Calculated properties

Formula  Symmetry  Functional  Resistivity at 300 K [μΩ cm]
LaIn2  Imma, orthorhombic  GGA-PBEsol  80.7